DFT results

Formula & Symmetry & Case & Functional & Result \\
\hline
Zn2Mn3O8 & P63mc & at 300 K & r²SCAN+U & cubic anharmonic force as a percentage of the harmonic force at classical thermal displacements 14; four-phonon percentage of the total scattering rate of heat-carrying phonons 4; off-diagonal contribution to lattice thermal conductivity in percent 3 \\
NiMgF5 & P21/c & temperature: 300 K & r²SCAN+U & cubic anharmonic force as a percentage of the harmonic force at classical thermal displacements 18; four-phonon percentage of the total scattering rate of heat-carrying phonons 10; off-diagonal contribution to lattice thermal conductivity in percent 20 \\
Ta2NiMg2O8 & C2/c & temperature: 300 K & r²SCAN+U & cubic anharmonic force as a percentage of the harmonic force at classical thermal displacements 15; four-phonon percentage of the total scattering rate of heat-carrying phonons 5; off-diagonal contribution to lattice thermal conductivity in percent 10 \\
Rb2W3O12Te & P31c & temperature: 600 K & r2SCAN & cubic anharmonic force as a percentage of the harmonic force at classical thermal displacements 21; four-phonon percentage of the total scattering rate of heat-carrying phonons 26; off-diagonal contribution to lattice thermal conductivity in percent 58 \\
CaMg2N2 & P-3m1 & at 300 K & r2SCAN & cubic anharmonic force as a percentage of the harmonic force at classical thermal displacements 15; four-phonon percentage of the total scattering rate of heat-carrying phonons 7; off-diagonal contribution to lattice thermal conductivity in percent 2 \\
hexagonal-diamond germanium & P63/mmc & temperature: 300 K & r2SCAN & cubic anharmonic force as a percentage of the harmonic force at classical thermal displacements 15; four-phonon percentage of the total scattering rate of heat-carrying phonons 8; off-diagonal contribution to lattice thermal conductivity in percent 0.00 \\
AlKH4P4O14 & P-1 & temperature: 300 K & r²SCAN+rVV10 & cubic anharmonic force as a percentage of the harmonic force at classical thermal displacements 14 \\
BiPdDy & F-43m & temperature: 300 K & r2SCAN & cubic anharmonic force as a percentage of the harmonic force at classical thermal displacements 17; four-phonon percentage of the total scattering rate of heat-carrying phonons 8; off-diagonal contribution to lattice thermal conductivity in percent 0.00 \\
ordered In1.75Ga0.25O3 & C2/c & temperature: 300 K & r2SCAN & cubic anharmonic force as a percentage of the harmonic force at classical thermal displacements 16; four-phonon percentage of the total scattering rate of heat-carrying phonons 3; off-diagonal contribution to lattice thermal conductivity in percent 9 \\
iron(II) iodide & C2/m & temperature: 300 K & r²SCAN+U+rVV10 & cubic anharmonic force as a percentage of the harmonic force at classical thermal displacements 23; four-phonon percentage of the total scattering rate of heat-carrying phonons 8; off-diagonal contribution to lattice thermal conductivity in percent 4 \\
CdInPSe & R3m & at 300 K & r²SCAN+rVV10 & cubic anharmonic force as a percentage of the harmonic force at classical thermal displacements 20; four-phonon percentage of the total scattering rate of heat-carrying phonons 23; off-diagonal contribution to lattice thermal conductivity in percent 1 \\
ZnMnAl4Se8 & C2 & at 300 K & r2SCAN & cubic anharmonic force as a percentage of the harmonic force at classical thermal displacements 18; four-phonon percentage of the total scattering rate of heat-carrying phonons 8; off-diagonal contribution to lattice thermal conductivity in percent 1 \\